First-principles data

* ScIn2Sn in P4/mmm: r2SCAN meta-GGA average volume per atom 23.2 Å3/atom
* MgMnB24C4 in Imm2: r2SCAN meta-GGA average volume per atom 7.2 Å3/atom
* V4Ru5Si in P4/mmm: r2SCAN meta-GGA average volume per atom 13.2 Å3/atom
* ordered Nb3Mo0.25W0.75 in I4/mmm, -1% biaxial strain in the (001) plane: r2SCAN meta-GGA average volume per atom 17.1 Å3/atom